First-principles data

| compound | symmetry | case | functional | remark | result |
|---|---|---|---|---|---|
| Co2AuCu2In | P3m1 | - | PET-OMat-S (machine-learned potential) | without LO-TO splitting | maximum zone-center phonon frequency (no LO-TO splitting) 223 cm⁻¹ |
| tetragonal BaDy2O5Pd | P4/mbm, No. 127 | - | r2SCAN | - | avg. Bader charge (Ba) 1.53 e; avg. Bader charge (Dy) 2.15 e; avg. Bader charge (Pd) 0.74 e; avg. Bader charge (O) -1.32 e |
| trigonal SSeW | P-3m1, No. 164 | - | r2SCAN+rVV10 | - | avg. Bader charge (W) 1.31 e; avg. Bader charge (Se) -0.57 e; avg. Bader charge (S) -0.74 e |
| NiS6F2 | C2/m | - | HSE06 | - | ε_inf 4.47; index of refraction 2.11; birefringence magnitude 0.602; sub-gap reflectivity R 0.128; α_el 21.5 Å³ per formula unit |
| orthorhombic Cr2Mo2Ti | Cmcm, No. 63 | - | r2SCAN | - | N(E_F) 0.71 per eV per atom |
| KNaLaTaO5 | P4/nmm | - | a fit to the RPA's screening (on r2SCAN's bands) | - | reciprocal screening length 1.37 Å⁻¹ |
| tetragonal GaMgP | P4/nmm, No. 129 | - | r2SCAN | - | V/N 19.3 Å³/atom |
| Ti3P | P42/n | - | r2SCAN | - | logarithmic derivative of the magnetic moment with respect to volume 8.24; hydrostatic bulk modulus 150 GPa |
| orthorhombic S3SrY2 | Immm, No. 71 | - | r2SCAN | - | reflectivity at 450 nm 4 %; reflectivity at 550 nm 45 %; reflectivity at 633 nm 72 %; reflectivity at 650 nm 75 % |
| monoclinic Al2AuCu2 | C2/m, No. 12 | - | r2SCAN | - | formation energy from the elements -0.24 eV/atom |
| orthorhombic CrO4P | Pnma, No. 62 | - | r2SCAN+U | - | spontaneous magnetization 0.54 T |
| In7PAs6 | R3m | at 8 GPa | GFN1-xTB (tight binding) | - | V/N 25.0 Å³/atom |
| tetragonal Ag2BGaSe4 | I-4, No. 82 | - | an optimally tuned hybrid (PBE-based, with a spin-orbit correction) | - | calculated smallest vertical gap minus fundamental gap at the optimally tuned hybrid level 0.01 eV |
| tetragonal S2Tb | P4/nmm, No. 129 | - | r2SCAN | metallic, and in good metals electrons carry most of the heat | B/G ratio 2.04; longitudinal acoustic velocity 5.13 km/s; shear sound velocity 2.79 km/s; average speed of sound 3.12 km/s; Debye temperature (Θ_D) 342 K; minimum lattice thermal conductivity κ_min 0.81 W/mK |
| rhombohedral Cu4NiPt2 | R3m, No. 160 | - | LDA | - | calculated bandgap 0.00 eV |
| TaNbBi2 | Pmm2 | - | r2SCAN | - | frequency of the lowest Γ-point optical mode (negative values denote imaginary frequencies) 38.99 cm⁻¹ |
| rhombohedral AsLaO3 | R3m, No. 160 | - | DD-RSH-CAM+SOC | - | calculated direct band gap 6.999 eV |
| orthorhombic AlIn2Mg | F222, No. 22 | - | HSE12 | - | electronic DOS in a window of about ±0.4 eV centered on the Fermi energy 0.340 states/eV per atom; mixing energy relative to MgIn3 and MgAl3 in the I4/mmm structure 61.56 meV/atom |
| monoclinic IrP3Si3 | P2_1, No. 4 | conduction-band electrons | HSE06+SOC | - | S at carrier concentration 1e+18 cm⁻³ and T = 600 K -635 μV K⁻¹; S at carrier concentration 1e+19 cm⁻³ and T = 600 K -438 μV K⁻¹; S at carrier concentration 1e+20 cm⁻³ and T = 600 K -248 μV K⁻¹; S at carrier concentration 1e+21 cm⁻³ and T = 600 K -91 μV K⁻¹ |
| Sr2TiO(PO4)2 | Cc | La on Sr's site, site 4a at 0 0.38 0.5, in the growth that favours it most | r2SCAN with HSE06 band edges | further charges may be stable | defect formation energy at mid-gap -1.11 eV |
| CoAuS2 | R-3m | electrons | HSE06+SOC | - | S at carrier concentration 1e+18 cm⁻³ and T = 600 K -692 μV K⁻¹; S at carrier concentration 1e+19 cm⁻³ and T = 600 K -494 μV K⁻¹; S at carrier concentration 1e+20 cm⁻³ and T = 600 K -301 μV K⁻¹; S at carrier concentration 1e+21 cm⁻³ and T = 600 K -140 μV K⁻¹ |
| hexagonal Mg2Pd3Sn3 | P6_3/mcm, No. 193 | Pb_Mg defect, substitution level 1/8 | WC | doubtful: it includes the strain energy of another functional's geometry | substitution energy E_sub 1.39 eV |
| cubic CSc3Sn | Pm-3m, No. 221 | 119Sn Mössbauer spectrum | r2SCAN | - | δ_IS (Sn, rel. to CaSnO3 or SnO2) 1.61 mm/s; QS(Sn) 0.00 mm/s |
| rhombohedral Au4CaY3 | R-3m, No. 166 | - | r2SCAN | - | electric field gradient (EFG) V_zz at calcium nuclei 0.14 ×10²¹ V/m²; EFG asymmetry parameter η at the Ca site 0.00; size of the Ca NMR quadrupolar coupling C_Q 0.135 MHz; highest Ca NQR frequency 0.029 MHz |